Computed values

| Formula | Space group | Method | Result |
|---|---|---|---|
| Rh2MnPb | Fm-3m | r²SCAN | cell volume V (Z = 4) 257.0 Å³; volume per atom 16.06 Å³ |
| Li3Si | Cmmm | PBE | volume of the unit cell 521.9 Å³; number of formula units Z 8 |